Calculated properties

Compound  Symmetry  Functional  Isochoric heat capacity (50 K) [J/(mol K)]  Isochoric heat capacity (100 K) [J/(mol K)]  Isochoric heat capacity (200 K) [J/(mol K)]  Isochoric heat capacity (298 K) [J/(mol K)]  Isochoric heat capacity (600 K) [J/(mol K)]  Isochoric heat capacity (1000 K) [J/(mol K)]  experiment
EuSnF7  P21  r²SCAN  46.8  105.3  164.7  190.8  214.2  220.5  -
Co$_7$NiSi$_{16}$  Fm$\bar{3}$m, #225  r²SCAN  41  182  413  502  571  588  -
SrZrTeO$_6$  P312, #149  r²SCAN  31.5  72.0  133.2  169.2  207.0  217.8  -
VSb$_2$O$_5$  Pnma, #62  r²SCAN+U  34.4  72.8  124.0  152.8  184.0  193.6  -
CaTi$_2$SnO$_6$  Amm2, #38  r²SCAN  27  81  157  194  232  243  -
FeAu  P4/mmm, #123  r²SCAN  20.0  37.0  46.0  48.0  49.4  49.8  -
Ni2Mn3O8  C2/m  r²SCAN+U  17  66  168  230  295  313  -
CaBi$_2$SnO$_8$  Cmmm, #65  r²SCAN  42  104  191  235  280  292  -
orthorhombic nickel(III) phosphate (NiPO4)  Pnma, #62  r²SCAN+U  9.6  36.0  76.2  100.2  131.4  142.2  -
PrBi2O4Br  P4/mmm  r²SCAN  54.4  98.4  150.4  172.8  192.0  196.8  -
rock-salt BaO  Fm-3m  r²SCAN  17.6  33.2  43.8  47.0  49.2  49.6  heat capacity = 47.45 J/(mol K) (298 K)
Tm$_2$Ni$_2$Al  Immm, #71  r²SCAN  44.5  86.0  111.5  118.5  123.0  124.0  -
Sc$_5$Hf$_3$N$_8$  R$\bar{3}$m, #166  r²SCAN  29  101  232  304  371  389  -
KCoPO$_4$·H$_2$O  Pc, #7  r²SCAN+U  29  74  127  157  202  222  -
Co3Se4O10Cl2  C2/m  r²SCAN+U  87  198  317  376  443  462  -
Dy2Pd2Cd  P4/mbm  r²SCAN  72.5  107.0  120.0  122.5  124.0  124.5  -